Calculated properties

rock-salt MgO by HSE06+D3 -> volume of the unit cell (8 atoms) 71.52 Å³, volume per atom 8.940 Å³
ThSiC2 [Pbca] by r2SCAN meta-GGA -> volume of the conventional unit cell (Z = 16) 900.5 Å³
β-HgS [F-43m] by r2SCAN+SOC -> volume of the conventional unit cell 207.9 Å³, number of atoms in the cell 8
Mn2Rh3Au3 [P-4m2] by MACE-MPA-0 (machine-learned potential) -> conventional cell volume (8 atoms) 124.9 Å³, volume per atom 15.62 Å³
TaHf3N4 [Pmm2] by DFT (PBEsol) -> unit cell volume 89.07 Å³, number of atoms in the cell 8
GaAsS3 [Cmc2_1] by rev-vdW-DF2 -> cell volume (Z = 4) 402.4 Å³
WRuP2 [Pmn21] by PET-OMat-S (machine-learned potential) -> unit cell volume 113.5 Å³, number of atoms in the cell 8
rock-salt SnTe [Fm-3m] by r2SCAN meta-GGA -> volume of the unit cell (Z = 4) 259.2 Å³
Pd4Ho3Ge4 [Immm] by r2SCAN meta-GGA -> unit cell volume (22 atoms) 404.4 Å³
Y2SrF8 [C2] by DFT-LDA -> cell volume V (Z = 2) 269.2 Å³
Zn6Si5O16 [I-43m] by r2SCAN meta-GGA -> volume of the conventional unit cell (54 atoms) 703.6 Å³
CuTl2AlP2 [Ibam] by r2SCAN+rVV10 -> cell volume (Z = 4) 515.5 Å³
Tl3BO3 [P6_3/m] by r2SCAN meta-GGA -> unit cell volume 281.0 Å³, number of atoms in the cell 14
AgCu2La [R-3m] by r2SCAN meta-GGA -> conventional cell volume (hexagonal axes) 242.8 Å³, number of atoms in the cell 12, volume per atom 20.23 Å³
Ta2AlLaS8 [C2] by r2SCAN meta-GGA -> unit cell volume 552.3 Å³, number of formula units Z 2
Rh5Mg3Si2 [P4/mbm] by r2SCAN meta-GGA -> unit cell volume 297.0 Å³, number of atoms in the cell 20, volume per atom 14.85 Å³
LuBiCl6 [R-3] by r2SCAN+rVV10 -> conventional cell volume (hexagonal axes, Z = 3) 651.1 Å³, volume per atom 27.13 Å³
Mo3SnSe8 [Imm2] by GFN1-xTB (tight binding) -> unit cell volume (Z = 2) 488.3 Å³
Al2Pt8Mn [C2/m] by r2SCAN meta-GGA -> cell volume 327.8 Å³, number of atoms in the cell 22
PbCdLi2 [Fm-3m] by revPBE -> volume of the conventional unit cell 339.0 Å³, number of formula units Z 4
CaSiAs2 [I-42d] by PET-OMat-S (machine-learned potential) -> volume of the conventional unit cell (Z = 4) 394.5 Å³, volume per atom 24.66 Å³
KB3Se5 [P2_12_12] by r2SCAN meta-GGA -> cell volume (Z = 2) 447.3 Å³
hcp Al [P63/mmc] by PET-MAD-S 1.6 (machine-learned potential) -> volume of the conventional unit cell (2 atoms) 32.02 Å³
Sn7Os3 [Im-3m] by DFT (PBE) -> volume of the unit cell (Z = 4) 858.4 Å³
Ge2Sb2Te5 [Cm] by r2SCAN meta-GGA -> cell volume 572.3 Å³, number of formula units Z 2
Lu4SeS3 [Cmmm] by PET-OMAD-S (machine-learned potential) -> unit cell volume 314.3 Å³, number of atoms in the cell 16
CuRhZr4 [P4/nbm] by r2SCAN meta-GGA -> cell volume V 230.9 Å³, number of formula units Z 2, volume per atom 19.24 Å³
fluorite-type CoSi2 by vdW-DF-cx -> unit cell volume 153.7 Å³, number of formula units Z 4, volume per atom 12.81 Å³
PoCl [C2/m] by r2SCAN+D3(BJ) -> unit cell volume (16 atoms) 495.0 Å³
Co3Fe [Pnma] by r2SCAN meta-GGA -> conventional cell volume 177.1 Å³, number of atoms in the cell 16
MoWSTe3 [Cm] by PBE+D3(BJ) -> conventional cell volume 271.3 Å³, number of formula units Z 2, volume per atom 22.61 Å³
Li3In2 [R-3m] by PET-OMat-S (machine-learned potential) -> unit-cell volume (hexagonal axes, Z = 3) 285.5 Å³